Computed values

mBEEF gives cubic MgRh3B (space group Pm-3m, No. 221) a density of states N(E) averaged over approximately EF ± 0.4 eV of 0.690 states/eV per atom.